DFT results

[SevenNet-0 (machine-learned potential)] CuAuK2Se2 in C2/m, No. 12: frequency of the lowest Γ-point optical mode (negative values denote imaginary frequencies) = 21.86 cm-1
[PET-OMat-S (machine-learned potential)] GaFe6Si in R-3m, No. 166: frequency of the lowest Γ-point optical mode (negative values denote imaginary frequencies) = 133.0 cm-1
[r²SCAN] M-carbon (C) in C2/m, No. 12: frequency of the lowest Γ-point optical mode (negative values denote imaginary frequencies) = 486.3 cm-1
[optB88-vdW] hexagonal close-packed iridium, +1.2% biaxial strain in the (11-20) plane: frequency of the lowest Γ-point optical mode (negative values denote imaginary frequencies) = 103.5 cm-1
[rev-vdW-DF2] Sn2HfS4Se2 in P-3m1, No. 164: frequency of the lowest Γ-point optical mode (negative values denote imaginary frequencies) = 21.90 cm-1
[PET-MAD-S 1.6 (machine-learned potential)] IrVHf2O8 in Cmm2, No. 35: frequency of the lowest Γ-point optical mode (negative values denote imaginary frequencies) = 74.17 cm-1
[r²SCAN] HgCu2SiS4 in Pc, No. 7: frequency of the lowest Γ-point optical mode (negative values denote imaginary frequencies) = 38.44 cm-1
[CHGNet 0.3.0 (machine-learned potential)] Co2Ru2YLaB4 in C222, No. 21: frequency of the lowest Γ-point optical mode (negative values denote imaginary frequencies) = 63.33 cm-1
[HISS] TaSi in I41md, No. 109: frequency of the lowest Γ-point optical mode (negative values denote imaginary frequencies) = 97.44 cm-1
[PET-MAD-S 1.6 (machine-learned potential)] InKO2 in P-3m1, No. 164: frequency of the lowest Γ-point optical mode (negative values denote imaginary frequencies) = 81.51 cm-1, average lattice thermal conductivity at room temperature = 9.934 W m⁻¹ K⁻¹, 300 K lattice thermal conductivity (LTC) transverse to the c axis = 11.76 W m⁻¹ K⁻¹, c-axis component of the lattice thermal conductivity tensor at room temperature = 6.285 W m⁻¹ K⁻¹, κl,avg (300 K, no isotope scattering) = 9.975 W m⁻¹ K⁻¹
[vdW-DF2] TiLuSbO6 in P312, No. 149: frequency of the lowest Γ-point optical mode (negative values denote imaginary frequencies) = 90.76 cm-1
[GGA-PBEsol] PdNiF6 in R-3, +2.25% shear strain between [0001] and [11-20]: frequency of the lowest Γ-point optical mode (negative values denote imaginary frequencies) = 150.9 cm-1